Simulation summary

ordered Mg₀.₅Zn₀.₅S (R3m) was studied in WC, where its cell volume (hexagonal axes, 12 atoms) equals 250.1 Å³.
Within PET-OMAD-S (machine-learned potential), Ge₃N₄ (I4̄3d) is found to have a cell volume of 315.8 Å³ and a number of formula units Z of 4.